DFT results

MnCoPtAu6 [Cm] was studied in DFT (PBEsol), where its cell volume V equals 284.2 Å³, its number of formula units Z equals 2 and its volume per atom equals 15.79 Å³.
Within DFT (PBEsol), CaCuOS [Pmmm] is found to have a cell volume of 65.15 Å³ and a number of formula units Z of 1.